Computed values

Calculations on Sr on Hf's site next to Zr on Hf's site in monoclinic HfO2 in P21/c with HSE06 hybrid DFT (remark: the host may rearrange around Sr_Hf–Zr_Hf(+2); the host may rearrange around Sr_Hf(+2)) yield a pair binding energy (energy released on pairing) for (Sr_{Hf}-Zr_{Hf})[+2] formed from Sr_{Hf}[+2] + Zr_{Hf}[0] of -0.42 eV. Calculations on a C-for-O substitution paired with a Sr-for-Zr substitution in m-zirconium dioxide with HSE06 hybrid DFT (remark: the host may rearrange around C_O(+4)) yield a pair binding energy (energy released on pairing) for (C_{O}-Sr_{Zr})[+2] formed from C_{O}[+4] + Sr_{Zr}[-2] of 2.30 eV. With PBE0, we obtain for Ti on Hf's site next to a vacancy of Hf in HfSiO4 in I41/amd a pair binding energy (energy released on pairing) for (Ti_{Hf}-V_{Hf})[0] formed from Ti_{Hf}[0] + V_{Hf}[0] of 0.69 eV and a pair binding energy (energy released on pairing) for (Ti_{Hf}-V_{Hf})[-2] formed from Ti_{Hf}[0] + V_{Hf}[-2] of 0.62 eV.